Computed values

MoRhCu4 in #216
functional: PET-OMAD-S (machine-learned potential)
incompressibility: 210 GPa

TiCo4Zn3 in I4/mmm
functional: r2SCAN
incompressibility: 140 GPa

LaMgAg4In2 in #166
functional: r2SCAN
incompressibility: 70 GPa

strontium zinc oxysulfide in #186
functional: r2SCAN
incompressibility: 70 GPa

Zn3Sb4O6F6 in #217
functional: r2SCAN
incompressibility: 81 GPa

ordered In0.25Sc0.75N in #44, using the GaSc3N4 cell parameters
functional: PBEsol
incompressibility: 212 GPa

FeNi3 in #65
functional: r2SCAN
incompressibility: 208 GPa

Ba5SrS6 in #12
functional: r2SCAN+rVV10
incompressibility: 48 GPa

AgGaSiSe4 in #82
functional: PET-OMAD-S (machine-learned potential)
incompressibility: 35 GPa

SrPa2O6 in #162
functional: r2SCAN
incompressibility: 83 GPa

Co2MnPd in P4/nmm
functional: LDA
incompressibility: 229 GPa

MnGe(SO4)3 in #161
functional: r2SCAN+U
incompressibility: 67 GPa